| Crystal | Symmetry | System | measured | Theory | Remark | Result |
|---|---|---|---|---|---|---|
| (210)-oriented cubic Cd$_{4}$Te$_{3}$Se surface | P-43m, no. 215 | top layer a half-occupied layer of TeSe, then Cd, from the bulk band edges | - | r2SCAN+rVV10 | - | surface electron affinity 4.96 eV |
| Dy2O2(CN2) | P-3m1 | (01-11) surface, ending in O over N, from the bulk band edges | - | hybrid DFT (HSE06) | 4f levels left out | surface electron affinity 1.25 eV |
| K2B12F12 | C2/c | (011) surface, ending in F (out of B2F) over half a plane of F, F (out of 3 F), B, B, BF, F, 2 F (out of 3 F), half a plane of F, 2 B (out of B2F) and BF, from the bulk band edges | - | DFT (r2SCAN) | - | surface electron affinity 4.45 eV |
| (021)-oriented monoclinic InAl$_{7}$N$_{8}$ surface | Cm, no. 8 | top layer InAl$_{3}$N$_{4}$, then N, from the bulk band edges | - | hybrid DFT (HSE06) | - | surface electron affinity 1.57 eV |
| (100)-oriented alpha-MoO$_{3}$ surface | - | top layer O, then Mo, from the bulk band edges | MoO3 (Pnma): surface electron affinity 6.4 eV | r2SCAN+rVV10 | - | surface electron affinity 6.55 eV |
| Pb4S3Se | P21/m | (010) surface, 4.2 Å film | - | DFT (r2SCAN) | - | surface electron affinity 2.98 eV |
| (001)-oriented orthorhombic MgB$_{4}$ surface | Pnma, no. 62 | top layer 2 B, then MgB$_{2}$, from the bulk band edges | - | DFT (r2SCAN) | - | surface electron affinity 3.73 eV |
| KBiSe2 | R-3m | (10-11) surface, ending in half a plane of Bi over Se, from the bulk band edges | - | hybrid DFT (HSE06) | - | surface electron affinity 3.15 eV |
| (010)-oriented monoclinic AgCuTiTe$_{3}$ surface | C2/m, no. 12 | top layer AgCuTiTe$_{3}$, then AgCuTiTe$_{3}$, from the bulk band edges | - | hybrid DFT (HSE06) | - | surface electron affinity 4.76 eV |
| (100)-oriented monoclinic Zn$_{2}$SiF$_{8}$ surface | C2/m, no. 12 | 8.7 Å thick film | - | mBEEF | - | surface electron affinity 4.09 eV |
| (11-20)-oriented trigonal KMnSbI$_{6}$ surface | P312, no. 149 | 3.8 Å thick film | - | hybrid DFT (HSE06) | doubtful: a label or description may not fit the structure that was computed | surface electron affinity 4.40 eV |
| (100)-oriented tetragonal YScO$_{2}$S surface | P4mm, no. 99 | top layer a half-occupied layer of ScOS, then YO, from the bulk band edges | - | hybrid DFT (HSE06) | - | surface electron affinity 1.76 eV |
| Pb$_{2}$Bi$_{2}$S$_{5}$ | - | sheet | - | DFT (r2SCAN) | - | electron affinity 5.13 eV |
| (20-1)-oriented monoclinic Mg(ClO$_{4}$)$_{2}$·2H$_{2}$O surface | C2/m, no. 12 | top layer 2 H, then O, from the bulk band edges | - | r2SCAN+rVV10 | - | surface electron affinity 1.71 eV |
| (100)-oriented monoclinic K$_{3}$HSe$_{2}$O$_{8}$ surface | C2/c, no. 15 | top layer K, then 2 O, from the bulk band edges | - | hybrid DFT (HSE06) | - | surface electron affinity 0.91 eV |
| (110)-oriented orthorhombic MgZn$_{2}$S$_{3}$ surface | Cmc2$_{1}$, no. 36 | top layer Zn$_{2}$S$_{2}$, then MgZnS$_{2}$, from the bulk band edges | - | hybrid DFT (HSE06) | - | surface electron affinity 3.18 eV |
| Mg2SnGeP4 | I-4 | (001) surface, ending in half a plane of P over MgGe, from the bulk band edges | - | DFT (r2SCAN) | - | surface electron affinity 3.84 eV |
| (100)-oriented cubic Sr$_{3}$LaP$_{3}$ surface | P2$_{1}$3, no. 198 | top layer a half-occupied layer of P, then SrLa, from the bulk band edges | - | r2SCAN+rVV10 | - | surface electron affinity 2.16 eV |
| (110)-oriented monoclinic Cu$_{2}$HgSiTe$_{3}$Se surface | Cm, no. 8 | top layer a half-occupied layer of Hg, then Te, Cu and Te, from the bulk band edges | - | hybrid DFT (HSE06) | - | surface electron affinity 4.32 eV |
| (010)-oriented monoclinic Bi$_{3}$PS$_{3}$ surface | P2$_{1}$/m, no. 11 | 10.2 Å thick film | - | PBEsol+D3(BJ) | - | surface electron affinity 4.55 eV |
| (100)-oriented orthorhombic MgHg$_{2}$Zn$_{2}$Te$_{5}$ surface | Imm2, no. 44 | 4.4 Å thick film | - | DFT-PBEsol | - | surface electron affinity 3.55 eV |
| RbSn2Br5 | I4/mcm | (001) surface, ending in half a plane of Rb over 2 Br, from the bulk band edges | - | hybrid DFT (HSE06) | - | surface electron affinity 2.34 eV |
| (100)-oriented tetragonal Na$_{2}$TlPO$_{4}$ surface | I-42m, no. 121 | 8.4 Å thick film | - | HISS+SOC | - | surface electron affinity 3.43 eV |
| Ag2TeSeS2 | Cc, no. 9 | (11-1) slab, terminated by Ag0.5Se (out of AgSe), with Ag beneath, from the bulk band edges | - | hybrid DFT (HSE06) | - | surface electron affinity 3.97 eV |